We ran r2SCAN+rVV10 on Hf0.93Pb0.07O1.93 glass (remark: a learned potential made the glass) and found that its vibrational entropy at 300 K is 2.55 k_B per atom and its E_ZPE is 65.8 meV per atom.

We ran DFT-r2SCAN on glassy W0.62B0.38 (remark: a learned potential made the glass) and found that its vibrational entropy at 300 K is 3.09 k_B per atom and its E_ZPE is 55.6 meV per atom.

When S0.57Ge0.25Sb0.18 glass is calculated with r2SCAN+rVV10 (remark: a learned potential made the glass), the vibrational entropy at 300 K is 4.10 k_B per atom and the E_ZPE is 36.4 meV per atom.

We ran r2SCAN+rVV10 on amorphous Si55Ca20Zr17B8 oxide (remark: a learned potential made the glass) and found that its vibrational entropy at 300 K is 1.95 k_B per atom and its E_ZPE is 92.4 meV per atom.